Calculated properties

With DFT (r2SCAN), we obtain for orthorhombic palladium silver selenide (Pd<sub>2</sub>AgSe) [Cmcm, orthorhombic] a colour CIELAB (L*) of 77, a colour CIELAB (a*) of 0.00, a colour CIELAB (b*) of 0.00 and a colour CIELAB (C*) of 0.00.
Calculations on trigonal Y-Hf-Zr compound YHfZr [P3m1, trigonal] with SevenNet-l3i5 (machine-learned potential) yield an elastic constant C44 of 11.23 GPa, a Poisson's ratio (Hill average) of 0.387, a longitudinal speed of sound in a polycrystal of 3.609 km/s, a transverse speed of sound in a polycrystal of 1.552 km/s and an elastic Debye temperature of 176.2 K.
Calculations on orthorhombic hafnium tin vanadium oxide (Hf<sub>2</sub>SnVO<sub>8</sub>) [Cmm2, orthorhombic] with DFT (r2SCAN) yield a lowest optical phonon at the zone centre (negative if imaginary) of 85.23 cm⁻¹.
With r2SCAN+rVV10, we obtain for the HoNa3Cl6 (10-1) surface [P21/c, monoclinic] (Cl-terminated, with Cl and Cl beneath) an outer atoms move out from slab middle (Cl) of 0.09 Å.
With DFT (r2SCAN), we obtain for monoclinic Mn-Au-Al compound MnAu<sub>6</sub>Al<sub>2</sub> [C2/m, monoclinic] a states at the Fermi level of 0.25 per eV per atom.
With DFT (r2SCAN), we obtain for orthorhombic Rh<sub>3</sub>LaGeB [Cmcm, orthorhombic] a mean Bader charge (La) of 1.60 e, a mean Bader charge (Rh) of -0.61 e, a mean Bader charge (Ge) of 0.09 e and a mean Bader charge (B) of 0.13 e.
With DFT (r2SCAN), we obtain for tetragonal Al<sub>2</sub>SiO [I-42d, tetragonal] a resistivity times mean free path along worst axis of 172 ×10⁻¹⁶ Ω m².
Calculations on rhombohedral indium gallium aluminum phosphide (InGa<sub>4</sub>Al<sub>2</sub>P<sub>7</sub>) [R3m, rhombohedral] with DFT-PBEsol yield an energy of formation of -0.41 eV per atom.
Calculations on tetragonal Sc-Ru-Pt compound Sc<sub>5</sub>RuPt<sub>4</sub> [P4/mmm, tetragonal] with DFT (r2SCAN) yield a colour CIELAB (L*) of 76, a colour CIELAB (a*) of 7, a colour CIELAB (b*) of 23 and a colour CIELAB (C*) of 24.
Calculations on the cubic CdS(110)/cubic BAs(110) heterointerface with r2SCAN+rVV10 with HSE06 band edges yield a valence offset (film less substrate) of -1.74 eV and a conduction offset (film less substrate) of -1.38 eV.
With r2SCAN+rVV10 and r2SCAN, we obtain for orthorhombic ordered CdTe<sub>0.25</sub>Se<sub>0.75</sub> [Pmm2, orthorhombic] an elastic constant (C11) of 75.1 GPa, an elastic constant (C12) of 32.4 GPa, an elastic constant (C13) of 45.4 GPa, an elastic constant (C22) of 74.9 GPa, an elastic constant (C23) of 45.4 GPa and an elastic constant (C33) of 60.6 GPa.
Calculations on trigonal calcium platinum oxide (CaPt<sub>2</sub>O<sub>6</sub>) [P-31m, trigonal] with DFT (r2SCAN) yield an electrons per atom (filled shells, Pt 5d) of 7.3, a band centre from the Fermi level (filled shells, Pt 5d) of -4.60 eV, an electrons per atom (filled shells, O 2p) of 4.9 and a band centre from the Fermi level (filled shells, O 2p) of -3.54 eV.
Calculations on Ti4Ta4CrMo [P-1] with MACE-MPA-0 (machine-learned potential) yield a shear modulus (Hill average) of 45.39 GPa, a Young's modulus (Hill average) of 124.0 GPa, a highest zone-centre vibration of the computed cell of 231.5 cm⁻¹, an energy of mixing from Ti2Ta2Mo and Ti2Ta2Cr in the C2/m structure of 5.086 meV/atom, a Poisson's ratio (Hill average) of 0.367 and a longitudinal speed of sound in a polycrystal of 4.521 km/s.
Calculations on monoclinic Ca-La-Pd-Sn compound CaLaPdSn<sub>2</sub> [C2/m, monoclinic] with DFT (r2SCAN) yield a unscreened plasma energy of free electrons of 2.72 eV, a least unscreened plasma energy over polarisations of 2.38 eV, a lowest plasmon of 12.29 eV, a sunlight absorbed by an opaque piece of 52 %, a daylight through a 10 nm film of 27 % and a width of hyperbolic range of 0.00 eV.
Calculations on tetragonal molybdenum manganese germanide (MoMnGe) [I4/mmm, tetragonal] with DFT (r2SCAN) yield an interband ε2 (3 eV) of 15 and an interband ε2 (5 eV) of 13.
Calculations on trigonal strontium manganese uranium oxide (Sr<sub>3</sub>Mn<sub>2</sub>UO<sub>9</sub>) [P-3m1, trigonal] with DFT (r2SCAN) yield a mean field temperature of 687 K, a Curie Weiss temperature of 687 K and a magnon bandwidth of 178 meV.
With DFT (r2SCAN), we obtain for tetragonal Cr-Mn-Rh compound CrMn<sub>3</sub>Rh<sub>12</sub> [P4/mmm, tetragonal] an electrons per atom (filled shells, Cr 3d) of 4.9, a band centre from the Fermi level (filled shells, Cr 3d) of -2.31 eV, an electrons per atom (filled shells, Mn 3d) of 5.5, a band centre from the Fermi level (filled shells, Mn 3d) of -2.75 eV, an electrons per atom (filled shells, Rh 4d) of 8.2 and a band centre from the Fermi level (filled shells, Rh 4d) of -2.85 eV.
With r2SCAN+rVV10, we obtain for hexagonal ordered W<sub>0.5</sub>Mo<sub>0.5</sub>Se<sub>2</sub> [P-6m2, hexagonal] a mean on site force constant (W) of 374 N/m, a mean on site force constant (Mo) of 356 N/m and a mean on site force constant (Se) of 197 N/m.
With HSE12, we obtain for Ti5Se4 [I4/m] a theoretical band gap of 0.00 eV.
With r2SCAN+rVV10, we obtain for tetragonal RaSeS<sub>2</sub> [P-42<sub>1</sub>m, tetragonal] a volume of 27.1 Å³ per atom.
With r2SCAN+rVV10 with HSE06 band edges, we obtain for Sc on Y's site in Rb2YScTe4 [P2/m] (in the growth that favours it most) a formation energy with Fermi level in mid gap of -0.04 eV.
Calculations on orthorhombic iron tungsten oxide (Fe<sub>2</sub>WO<sub>6</sub>) [Pnnm, orthorhombic] with r2SCAN+U yield an elastic constant (C44) of 85.8 GPa, an elastic constant (C55) of 65.4 GPa and an elastic constant (C66) of 62.2 GPa.
Experimentally, Nb2Ca2O7 (P21) has a refractive index of 2.17 (single crystal, greatest principal value). Calculations on cubic pyrochlore Nb<sub>2</sub>Ca<sub>2</sub>O<sub>7</sub> with r2SCAN, of the electrons alone, at long wavelengths yield a birefringence of 0.000 and a refractive index of 2.257.
With DFT (r2SCAN), we obtain for Mg14NbGa [Amm2] a net moment of 0.00 μB per atom.
With r2SCAN with HSE06 band edges, we obtain for F on O's site in SrWO4 [P4/nbm] (remark: further charges may be stable) a unpaired electrons (charge +1) of 0.00 and a unpaired electrons (charge 0) of 1.
Calculations on monolayer HfSe<sub>2</sub> contacted by 1T-TaSe<sub>2</sub> with r2SCAN+rVV10 yield a unrelaxed work of separation of 0.260 J/m², a spacing of 3.39 Å and a work function of the contact of 4.85 eV.
With hybrid DFT (HSE06), we obtain for n-type carriers in rhombohedral potassium erbium oxide (KErO<sub>2</sub>) [R-3m, rhombohedral] a highest power factor over relaxation time (300 K) of 13 ×10¹⁰ W/(m K² s), a highest power factor over relaxation time (600 K) of 39 ×10¹⁰ W/(m K² s) and a highest power factor over relaxation time (900 K) of 70 ×10¹⁰ W/(m K² s).
Calculations on SrCoRuO5 [P21/c] with DFT (r2SCAN) yield a largest atomic moment of 1.64 μB, a magnetisation of 0.00 T and a lead of parallel spins over the best other order of -15 meV per magnetic atom.
Calculations on rhombohedral scandium indium sulfide (ScInS<sub>2</sub>) [R3m, rhombohedral] with r2SCAN + SOC (remark: The undoped crystal's own electrons and holes change the coefficient by 10 μV/K or more up to 10¹⁸ per cm³ at 600 K and up to 10¹⁹ at 900 K, and the second set's often at heavier doping and lower temperature too. Those values hang on the gap, and on giving electrons and holes the same relaxation time. r2SCAN usually makes a gap too narrow. HSE06 gives these bands a gap of 0.88 eV) yield a undoped Seebeck coefficient (a, 300 K) of -387 μV/K, a undoped Seebeck coefficient (a, 600 K) of -232 μV/K, a undoped Seebeck coefficient (a, 900 K) of -165 μV/K, a undoped Seebeck coefficient (c, 300 K) of 375 μV/K, a undoped Seebeck coefficient (c, 600 K) of 240 μV/K and a undoped Seebeck coefficient (c, 900 K) of 210 μV/K.
With r2SCAN+D3(BJ), we obtain for LiAgAl2S4 [I-4] (remark: without LO-TO splitting) a top optical phonon of 451 cm⁻¹.
With DFT (r2SCAN), we obtain for the (0 1 0) surface of monoclinic mercury cadmium rhodium oxide (Hg<sub>8</sub>Cd<sub>7</sub>RhO<sub>16</sub>) [C2/m, monoclinic] a work function of 3.66 eV.
With r2SCAN+rVV10, we obtain for monoclinic C<sub>12</sub>H<sub>8</sub>FeN<sub>2</sub> [P2<sub>1</sub>/m, monoclinic] a theoretical least direct gap of 2.80 eV.